Simulation summary

Q: What does BEEF-vdW give for AgLaSe3Sr [Cmcm]?
A: The unit-cell volume is 686.6 Å³ and the number of formula units Z is 4.

Task: estimate the CHGNet 0.3.0 (machine-learned potential) result for B27 titanium monosilicide.
Answer: unit-cell volume (8 atoms) 118.4 Å³

Q: What does rev-vdW-DF2 give for BiGaIn2Te6 [Cm]?
A: The unit-cell volume is 653.6 Å³ and the number of atoms in the cell is 20.

Task: estimate the r2SCAN+rVV10 result for Cs2I6Po [Fm-3m].
Answer: unit-cell volume (36 atoms) 1637 Å³

Q: What does r2SCAN give for AgNb [P4/mmm]?
A: The unit-cell volume (2 atoms) is 34.59 Å³.

Task: estimate the HSE06 result for CClO2Rb [C2/m].
Answer: unit-cell volume 277.8 Å³, number of formula units Z 2 and volume per atom 27.78 Å³

Task: estimate the r2SCAN result for Ca16AgSi7O32 [Cm].
Answer: unit-cell volume 1559 Å³ and number of formula units Z 2

Task: estimate the r2SCAN result for PtIn6Ge2O9 [Fm-3m].
Answer: unit-cell volume 1030 Å³, number of formula units Z 4 and volume per atom 14.31 Å³

Task: estimate the GFN1-xTB (tight binding) result for NbRu7 [Fm-3m].
Answer: unit-cell volume (32 atoms) 458.6 Å³

Q: What does EAM (force field) give for Cu4Ni [I4/mmm]?
A: The unit-cell volume is 116.5 Å³ and the number of formula units Z is 2.

Task: estimate the r2SCAN result for K2LiInF6 [Fm-3m].
Answer: unit-cell volume 552.8 Å³, number of formula units Z 4 and volume per atom 13.82 Å³

Task: estimate the CHGNet 0.3.0 (machine-learned potential) result for tetragonal NiO4Pr2 [I4/mmm].
Answer: unit-cell volume (14 atoms) 199.5 Å³

Q: What does LDA give for AuPdSn [F-43m]?
A: The unit-cell volume (Z = 4) is 239.4 Å³.

Q: What does r2SCAN give for Cu4GaZn3 [R-3m]?
A: The unit-cell volume (hexagonal axes, Z = 3) is 301.9 Å³.

Task: estimate the PBEsol result for RhTi5 [C2/m].
Answer: unit-cell volume 187.5 Å³ and number of atoms in the cell 12

Task: estimate the PET-OMAD-S (machine-learned potential) result for Te (tellurium) [Pm-3m].
Answer: unit-cell volume (1 atom) 31.12 Å³